With DFT (r2SCAN), we obtain for niobium indium carbide MAX phase a resistivity at 300 K of 24 μΩ cm.

With DFT-PBEsol, we obtain for Lu3GeS2 (P-3m1) (on the lattice of Sc3GeS2) a resistivity at 300 K of 34 μΩ cm.

With DFT-PBEsol, we obtain for AgCu2Al (I4/mmm) a resistivity at 300 K of 5 μΩ cm.

Calculations on Ni₃Cu (No. 47) with DFT-PBEsol yield a resistivity at 300 K of 2 μΩ cm.

With DFT (r2SCAN), we obtain for HoAuIn (No. 189) a resistivity at 300 K of 39 μΩ cm.

Calculations on SrAu₂Al₂ (No. 139) with DFT (r2SCAN) yield a resistivity at 300 K of 16 μΩ cm.

Calculations on L12 PtPd₃ (No. 221) with DFT (r2SCAN) yield a resistivity at 300 K of 11 μΩ cm.

With DFT-PBEsol, we obtain for MnPt₅ (No. 65) a resistivity at 300 K of 11 μΩ cm.

With DFT (r2SCAN), we obtain for Pd2CuAl3 (P-3m1) a resistivity at 300 K of 7 μΩ cm.

Calculations on YHfAu4 (P4/mmm) with DFT (r2SCAN) yield a resistivity at 300 K of 18 μΩ cm.

Calculations on Ba₂PdPtIn₄ (No. 38) with DFT (r2SCAN) yield a resistivity at 300 K of 31 μΩ cm.

Calculations on Ta (Im-3m) (-1.5% biaxial strain in the (111) plane, other dimensions held) with DFT (r2SCAN) yield a resistivity at 300 K of 13 μΩ cm. Measurements on unstrained Ta (bcc, Im-3m) find a resistivity of 12.3 μΩ cm.

Calculations on Ti2CoAl8 (P4/mmm) with DFT-PBEsol yield a resistivity at 300 K of 18 μΩ cm.

Calculations on Ti₆Ge₅ (No. 72) with DFT (r2SCAN) yield a resistivity at 300 K of 170 μΩ cm.

Calculations on Co₄Ga (No. 87) with DFT-PBEsol yield a resistivity at 300 K of 8 μΩ cm.

With DFT (r2SCAN), we obtain for InBi (indium bismuthide) (No. 129) a resistivity at 300 K of 48 μΩ cm. Experimentally, InBi (P4/nmm) has a resistivity of 100 μΩ cm.